YScIn2N4 [P4/mmm] was studied in PBEsol, where its conventional cell volume equals 102.0 Å³ and its number of formula units Z equals 1.
ordered Hf$_{0.5}$Zr$_{0.5}$O$_2$ [Pc] was studied in SevenNet-0+D3(BJ) (machine-learned potential), where its volume of the unit cell equals 135.6 Å³, its number of atoms in the cell equals 12 and its volume per atom equals 11.30 Å³.
Within r2SCAN, Sn$_9$TiO$_{20}$ [C2/m] is found to have a conventional cell volume of 715.2 Å³ and a number of formula units Z of 2.
ZnCd$_3$Se$_4$ [P$\bar{4}$3m] was studied in r2SCAN, where its unit cell volume equals 217.5 Å³ and its number of formula units Z equals 1.
Within r2SCAN, IrPS [Pmn2$_1$] is found to have a cell volume V of 93.78 Å³, a number of formula units Z of 2 and a volume per atom of 15.63 Å³.
Within PBEsol, Ga$_2$InScO$_6$ [Imm2] is found to have a cell volume (Z = 4) of 451.0 Å³.
In2PSb [P-4m2] was studied in LDA, where its volume of the unit cell equals 114.6 Å³ and its number of formula units Z equals 1.
Sc$_2$TeS$_2$ [Immm] was studied in r2SCAN+rVV10, where its unit cell volume (10 atoms) equals 248.2 Å³ and its volume per atom equals 24.82 Å³.
Within PET-MAD-S 1.6+D3(BJ) (machine-learned potential), GeBiSe [C2/m] is found to have a cell volume of 358.9 Å³, a number of formula units Z of 4 and a volume per atom of 29.91 Å³.
Within PBEsol, SiGe$_3$ [Cmcm] is found to have a conventional cell volume of 356.5 Å³, a number of formula units Z of 4 and a volume per atom of 22.28 Å³.
Ca2PrSi4 [Immm] was studied in r2SCAN, where its unit cell volume equals 312.1 Å³ and its number of formula units Z equals 2.
Cr$_9$Mo$_4$ [R$\bar{3}$m] was studied in HSEsol, where its unit-cell volume (hexagonal axes, Z = 3) equals 482.5 Å³.
InSc$_4$YN$_6$ [Cm] was studied in PET-OMAD-S+D3(BJ) (machine-learned potential), where its conventional cell volume (Z = 2) equals 279.2 Å³ and its volume per atom equals 11.63 Å³.
Within PBEsol, TiMoSi4C6 [Pmm2] is found to have a volume of the unit cell of 133.6 Å³ and a number of atoms in the cell of 12.
Ga$_3$NiRu$_2$ [P4/mmm] was studied in PBEsol, where its unit cell volume (Z = 1) equals 77.52 Å³.
Within SevenNet-l3i5 (machine-learned potential), NbAlSr$_2$O$_6$ [P4/mmm] is found to have a volume of the unit cell (Z = 1) of 125.0 Å³.
Within PBEsol, Al$_3$NP$_2$ [P3m1] is found to have a unit cell volume of 100.9 Å³, a number of atoms in the cell of 6 and a volume per atom of 16.82 Å³.
Within PBEsol, Ga$_2$SrTe$_4$ [Cccm] is found to have a unit-cell volume (Z = 4) of 892.4 Å³.
BiAgLi$_2$S$_4$ [I$\bar{4}$2m] was studied in MACE-MPA-0 (machine-learned potential), where its unit cell volume (Z = 2) equals 373.0 Å³.
Fe$_2$GdBaO$_5$ [Pmma] was studied in r2SCAN+U, where its unit cell volume equals 238.1 Å³, its number of formula units Z equals 2 and its volume per atom equals 13.23 Å³.
BaIn2Al2 [I4/mmm] was studied in r2SCAN, where its cell volume V equals 266.5 Å³ and its number of atoms in the cell equals 10.
Within MACE-MPA-0 (machine-learned potential), antifluorite Ag2Te [Fm-3m] is found to have a unit cell volume (12 atoms) of 303.7 Å³.
Ga$_2$C$_4$H$_{12}$Te$_2$IBr [P1] was studied in r2SCAN, where its cell volume V (22 atoms) equals 358.2 Å³.
Within PBEsol, InSiO$_3$ [P$\bar{3}$1m] is found to have a conventional cell volume of 135.8 Å³ and a number of formula units Z of 2.
In$_3$Ge$_2$ [P$\bar{3}$m1] was studied in r2SCAN, where its unit-cell volume (Z = 16) equals 2076 Å³.
Ru$_5$Ge [P2/m] was studied in PBEsol (remark: doubtful: it relaxed to a cell whose proportions differ from the given one's by over 8%), where its unit cell volume equals 81.56 Å³ and its number of atoms in the cell equals 6.
Within PET-OMat-S (machine-learned potential), Al$_2$InNSb$_2$ [I$\bar{4}$m2] is found to have a conventional cell volume of 275.2 Å³, a number of atoms in the cell of 12 and a volume per atom of 22.93 Å³.
Within PBEsol, Pd$_4$TaW [P4/mmm] is found to have a unit cell volume (Z = 1) of 90.45 Å³.
CuOsKP$_2$ [I$\bar{4}$m2] was studied in r2SCAN, where its cell volume (10 atoms) equals 200.6 Å³.
TaSbSe$_5$ [I4mm] was studied in MACE-MPA-0 (machine-learned potential), where its volume of the unit cell (Z = 2) equals 662.5 Å³.
Within MACE-MPA-0 (machine-learned potential), InGaAs2 [Pmc21] is found to have a unit-cell volume of 214.3 Å³ and a number of atoms in the cell of 8.
Within SevenNet-0 (machine-learned potential), CuNa$_2$Ge$_2$O$_6$ [P2$_1$/c] is found to have a cell volume (Z = 2) of 326.8 Å³.